Q: What does PBEsol, at 300 K with vibrations, on the crystal relaxed again in that give for CaIrO3 [Cmcm]?
A: The volume of the unit cell (Z = 4) is 225.2 Å³.

Q: What does DFT-PBEsol give for ordered In0.625Ga0.25Sc0.125N [P3m1]?
A: The unit-cell volume (16 atoms) is 228.9 Å³ and the volume per atom is 14.31 Å³.

Task: estimate the OFR2 result for TaPd2Ga [P4/mmm].
Answer: conventional cell volume 59.95 Å³, number of formula units Z 1 and volume per atom 14.99 Å³

Q: What does revPBE give for CsCl-type LuPd [Pm-3m]?
A: The unit cell volume is 41.88 Å³ and the number of formula units Z is 1.

Q: What does r²SCAN0 give for K2Li2ThO4 [C2/m]?
A: The cell volume is 283.9 Å³ and the number of formula units Z is 2.

Task: estimate the hybrid DFT (HSE06) result for zinc-blende LaN.
Answer: volume of the unit cell (8 atoms) 174.8 Å³ and volume per atom 21.85 Å³

Task: estimate the DFT-PBEsol result for NaAgB2Te4 [I422].
Answer: cell volume 356.5 Å³ and number of atoms in the cell 16

Task: estimate the CHGNet 0.3.0 (machine-learned potential) result for Ag3Sb [P-3m1].
Answer: volume of the unit cell (4 atoms) 82.97 Å³

Task: estimate the PBEsol+D3(BJ) result for RbTlS [P3m1].
Answer: cell volume V (3 atoms) 94.78 Å³

Task: estimate the r²SCAN+rVV10 result for LiBr [F-43m].
Answer: conventional cell volume (Z = 4) 195.8 Å³

Q: What does DFT (r2SCAN) give for Rb2NaZrF6 [I4/mmm]?
A: The volume of the conventional unit cell (20 atoms) is 333.4 Å³.

Q: What does DFT (r2SCAN) give for hcp Ta?
A: The unit cell volume is 37.09 Å³ and the number of atoms in the cell is 2.

Q: What does DFT (r2SCAN) give for La6Ir3In [P21/m]?
A: The unit cell volume is 618.8 Å³ and the number of formula units Z is 2.

Q: What does r²SCAN+rVV10 give for Mn5GeSi2 [Cmcm]?
A: The unit cell volume (Z = 4) is 413.8 Å³.

Task: estimate the DFT (r2SCAN) result for La3Al2Ge4 [C2/m].
Answer: unit cell volume 420.1 Å³, number of atoms in the cell 18 and volume per atom 23.34 Å³

Task: estimate the DFT (r2SCAN) result for Cu2ZnGeS2Se2 [Pmn21].
Answer: cell volume 321.6 Å³ and number of formula units Z 2

Q: What does DFT (r2SCAN) give for Hg3STe2 [Imm2]?
A: The volume of the unit cell (Z = 2) is 385.0 Å³ and the volume per atom is 32.09 Å³.

Q: What does DFT (r2SCAN) give for Al4NbCN4 [P3m1]?
A: The unit-cell volume (Z = 2) is 213.8 Å³.

Q: What does DFT-PBE give for MnS [P63/mmc] (remark: not the ground state)?
A: The volume of the unit cell is 52.53 Å³ and the number of atoms in the cell is 4.

Task: estimate the DFT-PBE result for NaI [Fm-3m].
Answer: cell volume V (8 atoms) 279.2 Å³

Q: What does DFT-PBE give for MoOS [F-43m]?
A: The volume of the conventional unit cell (Z = 4) is 168.9 Å³.

Q: What does BEEF-vdW give for MoSiC2 [P63mc]?
A: The volume of the conventional unit cell is 93.96 Å³ and the number of atoms in the cell is 8.

Task: estimate the r²SCAN+rVV10 result for ZrMo2O7 [Pnna].
Answer: unit-cell volume (40 atoms) 473.6 Å³ and volume per atom 11.84 Å³

Task: estimate the hybrid DFT (HSE06) result for LaCo2Zn2 [I4/mmm] (remark: doubtful: a missing or small moment may come from starting with too little spin, or none).
Answer: unit cell volume 168.1 Å³, number of formula units Z 2 and volume per atom 16.81 Å³

Task: estimate the Stillinger-Weber (force field) result for Hg3ZnS2Se2 [Cmm2].
Answer: cell volume 403.5 Å³ and number of formula units Z 2

Task: estimate the MACE-MPA-0 (machine-learned potential) result for HfSiO4 [P21/m].
Answer: unit cell volume (12 atoms) 130.4 Å³ and volume per atom 10.86 Å³

Q: What does DFT (r2SCAN) give for ScMnFe [Imma]?
A: The volume of the conventional unit cell (12 atoms) is 186.5 Å³ and the volume per atom is 15.54 Å³.

Q: What does PBE+D3(BJ) give for Sr2TeSe [P4/mmm]?
A: The volume of the conventional unit cell is 133.9 Å³ and the number of formula units Z is 1.

Q: What does r²SCAN+U give for VWF6 [R-3]?
A: The volume of the unit cell (hexagonal axes) is 326.6 Å³ and the number of formula units Z is 3.

Q: What does DFT-PBE give for L12 TaCo3 [Pm-3m]?
A: The conventional cell volume (Z = 1) is 48.25 Å³ and the volume per atom is 12.06 Å³.

Q: What does r²SCAN+U give for K3Mn2Sb3O12 [P1]?
A: The unit cell volume is 306.6 Å³ and the number of formula units Z is 1.

Q: What does PET-MAD-S 1.6 (machine-learned potential) give for BaSbBr [Fdd2]?
A: The volume of the unit cell (24 atoms) is 949.5 Å³ and the volume per atom is 39.56 Å³.